First-principles data

Task: estimate the r2SCAN+U result for CrRaF₆ [C2/m].
Answer: site moments (Cr) 1.62 μB

Q: What does r2SCAN+rVV10 give for AuNdSb₂ [P4/nmm]?
A: The states at Fermi level with spin-orbit coupling is 0.28 per eV per atom.

Q: What does r2SCAN give for PuCuSrS₄ [P2₁/m]?
A: The magnetisation is 0.33 T and the spin polarisation at Fermi level is 77 %.

Task: estimate the r2SCAN shifted to the HSE06 gap result for SrAu₂S₄O₁₆ [Fddd].
Answer: onset of direct absorption at 1 per μm 3.71 eV, calculated onset above band gap 0.21 eV, onset of direct absorption at 10 per μm 3.85 eV, direct absorption at 589 nm 0.00 per μm and efficiency of an ideal solar cell 0.5 μm thick by direct absorption 0.5 %

Q: What does r2SCAN give for Zn₃AgCa₄ [Pmm2]?
A: The unscreened plasma energy of free electrons is 4.55 eV, the least unscreened plasma energy over polarisations is 3.46 eV, the lowest plasmon is 4.02 eV, the width of clear window above plasmon is 0.00 eV, the plasmonic quality −ε1/ε2 at 633 nm is 1.6 and the sunlight absorbed by an opaque piece is 25 %.

Task: estimate the HSE06 result for N_S in Li₃BS₃ [Pnma] (8d site (0.08, 0.59, 0.24)).
Answer: transition level above valence band (+1/0) 0.98 eV, transition level below conduction band (+1/0) 3.16 eV, transition level above valence band (0/-1) 1.62 eV and transition level below conduction band (0/-1) 2.51 eV

Task: estimate the r2SCAN+rVV10 result for Ca4SbI5 [C2/m].
Answer: electron mass (along b) 0.31 m_e, electron mass (along c) 0.38 m_e and electron mass (normal to the bc plane) 2.2 m_e

Task: estimate the r2SCAN result for Fe₂LaSiP [I4mm] (remark: With all its spins parallel, the crystal lies 71 meV per spin above this order in r2SCAN, which is far less than in the model. So its spins don't follow the model, and none of these values can be relied on).
Answer: mean spins with what they induce (Fe) 2.14 μB

Task: estimate the r2SCAN result for PbCdLi₂ [F4̄3m].
Answer: wavelength (dip in reflectance) 670 nm and reflectance (dip in reflectance) 47 %

Q: What does r2SCAN+rVV10 with HSE06 band edges give for the CoSi(111)/SmSI(0001) interface (remark: this method failed a lab check: a barrier's change between two metals on one substrate; 4f levels left out)?
A: The electron barrier is 0.45 eV and the hole barrier is 2.73 eV.

Task: estimate the r2SCAN with HSE06 band edges result for Va_O in Ta₂Bi₄O₁₁ [P1̄] (lattice site 2i, frac. coords [0.48, 0.45, 0.69]) (remark: further charges may be stable).
Answer: emission width at 300 K (hole capture at charge 0) 0.50 eV

Task: estimate the r2SCAN with HSE06 band edges result for interstitial V in V2WO8 [Cm] (remark: further charges may be stable).
Answer: zero phonon line (hole capture at charge +4) 2.24 eV, relaxation energy (hole capture at charge +4) 0.95 eV, mean phonon energy (hole capture at charge +4) 72 meV, lower bound on the Huang Rhys factor (hole capture at charge +4) 13.2, classical barrier to nonradiative capture (hole capture at charge +4) 0.44 eV and emission peak if radiative (hole capture at charge +4) 1.29 eV